First-principles data

Lu$_4$ScTl$_5$ in P4/mmm by DFT (PBEsol) -> cell volume (Z = 1) 242.0 Å³
Sn$_2$FeTe$_2$F$_2$ in P$\bar{4}$m2 by DFT (PBEsol) -> unit-cell volume 149.4 Å³, number of formula units Z 1